We ran r2SCAN on Ca$_{3}$Sn$_{2}$Si$_{4}$O$_{14}$ (#15) and found that its ΔE$_{f}$ is -2.82 eV per atom.
We ran BLYP on MoCo$_{5}$ (#65) and found that its electronic density of states near the Fermi level (within about 0.2 eV) is 1.343 states/eV per atom, its spin polarization around the Fermi energy is -19.51 % and its largest single-site spin moment (m$_{max}$) is 0.998 μ_B.